First-principles data

RuCoPtSi6 (I4mm); PET-OMat-S (machine-learned potential); unit cell volume (18 atoms) 265.5 Å³
HfZrO4 (P-4m2); PET-OMat-S (machine-learned potential); unit cell volume 68.40 Å³; number of atoms in the cell 6
TiTaCo2Si2 (Pmn2_1); PET-OMat-S (machine-learned potential); unit cell volume 158.0 Å³; number of formula units Z 2; volume per atom 13.17 Å³
Li2MgSi (Fm-3m); DFT-PBE; unit cell volume (Z = 4) 245.3 Å³
Nb4TiC2N3 (P-6m2); rSCAN; unit cell volume 111.1 Å³; number of atoms in the cell 10
KNa11BiNb3O16 (Cm); DFT-r2SCAN; unit cell volume 817.9 Å³; number of formula units Z 2
Ca2Zn4AlGa3 (C222); DFT (LDA); unit cell volume 356.2 Å³; number of atoms in the cell 20
AgAuCuSn (P3m1); PET-OMat-S (machine-learned potential); unit cell volume (Z = 1) 81.01 Å³
CaMn2P2 (P-3m1); HSEsol (remark: doubtful: it relaxed to a cell whose proportions differ from the given one's by over 8%); unit cell volume 102.5 Å³; number of formula units Z 1; volume per atom 20.49 Å³
Li2CrCl4 (C2/m); r2SCAN+rVV10; unit cell volume 268.5 Å³; number of atoms in the cell 14
La2Ir3AgAs4 (P-4m2); DFT-r2SCAN; unit cell volume (10 atoms) 193.7 Å³; volume per atom 19.37 Å³
Ti2TaVGe2 (P-4m2); DFT-HSE06; unit cell volume 94.99 Å³; number of atoms in the cell 6
Cd3HgS3Te (Cm); DFT-PBEsol; unit cell volume 431.6 Å³; number of formula units Z 2
YCuAs2 (P4/nmm); DFT-PBEsol; unit cell volume 145.0 Å³; number of atoms in the cell 8
Sr2MgOsO6 (Fm-3m); MACE-MPA-0 (machine-learned potential); unit cell volume (Z = 4) 507.8 Å³; volume per atom 12.70 Å³
Rb4KF5 (I4/m); SevenNet-0 (machine-learned potential); unit cell volume 457.4 Å³; number of formula units Z 2
In2PAs (P-4m2); GFN1-xTB (tight binding); unit cell volume 109.0 Å³; number of atoms in the cell 4
BaCa4O5 (R-3m); DFT-r2SCAN; unit cell volume (hexagonal axes, 30 atoms) 453.0 Å³; volume per atom 15.10 Å³
LiGaPb2O6 (P-31m); MACE-MPA-0 (machine-learned potential); unit cell volume 123.6 Å³; number of atoms in the cell 10
CaBi2ZrO6 (R3); DFT-r2SCAN; unit cell volume (hexagonal axes, Z = 3) 453.6 Å³
RbClF (P4/mmm); r2SCAN+rVV10; unit cell volume (Z = 2) 144.2 Å³
CsInO2 (R-3m); DFT-r2SCAN; unit cell volume (hexagonal axes, Z = 3) 203.8 Å³
MnSnN2 (Pna2_1); DFT-r2SCAN; unit cell volume 224.6 Å³; number of formula units Z 4; volume per atom 14.04 Å³
NbIrSi (P-62m); OFR2; unit cell volume 132.5 Å³; number of atoms in the cell 9; volume per atom 14.73 Å³